{"compound": "LiSmTe2", "space_group": "R-3m", "method": "PBEsol", "cell volume V (hexagonal axes, 12 atoms) [Å³]": 342.7, "volume per atom [Å³]": 28.56}
{"compound": "CrF₃", "space_group": "P2₁/c, monoclinic", "method": "r²SCAN+U", "cell volume V [Å³]": 379.8, "number of atoms in the cell": 32}
{"compound": "Al₃Se₂", "space_group": "R-3m, rhombohedral", "method": "MS2", "cell volume V (hexagonal axes, 15 atoms) [Å³]": 290.9}
{"compound": "Li2CN2", "space_group": "I4/mmm", "method": "r2SCAN", "cell volume V (Z = 2) [Å³]": 94.80}
{"compound": "GaAlP₂", "space_group": "P-4m2, tetragonal", "method": "LDA", "cell volume V [Å³]": 79.47, "number of formula units Z": 1}
{"compound": "ThC", "space_group": "P6₃/mmc, hexagonal", "method": "r2SCAN", "cell volume V [Å³]": 74.60, "number of formula units Z": 2, "volume per atom [Å³]": 18.65}
{"compound": "Cs2RbAgF4", "space_group": "Immm", "method": "PET-MAD-S 1.6 (machine-learned potential)", "cell volume V [Å³]": 367.9, "number of formula units Z": 2}
{"compound": "Cu", "method": "LDA", "cell volume V (4 atoms) [Å³]": 43.51}
{"compound": "2H-CuScO2", "space_group": "P63/mmc", "method": "PBEsol", "cell volume V (Z = 2) [Å³]": 100.9}
{"compound": "orthorhombic CaCl₂", "space_group": "Pnnm, orthorhombic", "method": "PET-OMat (a learned potential that was trained on PBE), at its own relaxed structure and not DFT's", "cell volume V (Z = 2) [Å³]": 174.8}
{"compound": "Pd₆Ag₂P", "space_group": "Fm-3m, cubic", "method": "r2SCAN", "cell volume V [Å³]": 574.6, "number of formula units Z": 4}
{"compound": "Zr₂Ir₃Al₂", "space_group": "R-3m, rhombohedral", "method": "mBEEF", "cell volume V (hexagonal axes, 21 atoms) [Å³]": 358.3}
{"compound": "LiBO₂", "space_group": "P2₁/c, monoclinic", "method": "revPBE", "cell volume V (Z = 4) [Å³]": 165.8, "volume per atom [Å³]": 10.36}
{"compound": "Mn₄Pd₄Ni", "space_group": "I4/mmm, tetragonal", "method": "MACE-MPA-0 (machine-learned potential)", "cell volume V [Å³]": 269.6, "number of atoms in the cell": 18}
{"compound": "Pt2CuZn", "space_group": "P4/mmm", "method": "HISS", "cell volume V (Z = 1) [Å³]": 55.30}
{"compound": "Pt7Ni", "space_group": "Fm-3m", "method": "N12", "cell volume V (32 atoms) [Å³]": 469.2}
{"compound": "Ga₂SeS", "space_group": "P6₃mc, hexagonal", "method": "PBE+D3(BJ)", "cell volume V [Å³]": 183.9, "number of formula units Z": 2}
{"compound": "SnOS", "space_group": "P213", "method": "MACE-MPA-0 (machine-learned potential)", "cell volume V [Å³]": 191.6, "number of atoms in the cell": 12}
{"compound": "W₈Ru₆CoNi", "space_group": "Cmmm, orthorhombic", "method": "PBEsol", "cell volume V (Z = 2) [Å³]": 452.6, "volume per atom [Å³]": 14.14}
{"compound": "α-PbO2-type SnO2", "space_group": "Pbcn", "method": "PBE", "cell volume V [Å³]": 151.3, "number of atoms in the cell": 12, "volume per atom [Å³]": 12.61}
{"compound": "La₂SiO₄", "space_group": "P-1, triclinic", "method": "r2SCAN", "cell volume V (Z = 6) [Å³]": 683.3, "volume per atom [Å³]": 16.27}
{"compound": "In3PAsSb", "space_group": "Imm2", "method": "r²SCAN+D3(BJ)", "cell volume V [Å³]": 350.5, "number of atoms in the cell": 12}
{"compound": "VMoSi₃Ge", "space_group": "Cm, monoclinic", "method": "LDA", "cell volume V [Å³]": 156.8, "number of atoms in the cell": 12}
{"compound": "Ag₃AuCd", "space_group": "Cm, monoclinic", "method": "r2SCAN", "cell volume V [Å³]": 178.1, "number of formula units Z": 2, "volume per atom [Å³]": 17.81}
{"compound": "EuAl₃AmO₇", "space_group": "Cmm2, orthorhombic", "method": "r2SCAN", "cell volume V [Å³]": 636.0, "number of formula units Z": 4}
{"compound": "Tl₃SbO₃", "space_group": "Pc, monoclinic", "method": "r²SCAN+rVV10", "cell volume V (14 atoms) [Å³]": 314.7}
{"compound": "CeRu₂Si₂", "space_group": "I4/mmm, tetragonal", "method": "revPBE+D3", "cell volume V [Å³]": 163.0, "number of formula units Z": 2}
{"compound": "FeCu₂Al₄", "space_group": "I4/mmm, tetragonal", "method": "r²SCAN+rVV10", "cell volume V (Z = 2) [Å³]": 190.8, "volume per atom [Å³]": 13.63}
{"compound": "Ti2TaAlC2", "space_group": "P63/mmc", "method": "PBEsol", "cell volume V (Z = 2) [Å³]": 153.1, "volume per atom [Å³]": 12.76}
{"compound": "V₆In₂N", "space_group": "Fm-3m, cubic", "method": "HSE06", "cell volume V [Å³]": 486.1, "number of formula units Z": 4, "volume per atom [Å³]": 13.50}
{"compound": "rock-salt AgCl", "space_group": "Fm-3m", "method": "PBEsol", "cell volume V (Z = 4) [Å³]": 161.4}
{"compound": "TiWAu", "space_group": "P-3m1", "method": "LDA", "cell volume V [Å³]": 94.04, "number of formula units Z": 2, "volume per atom [Å³]": 15.67}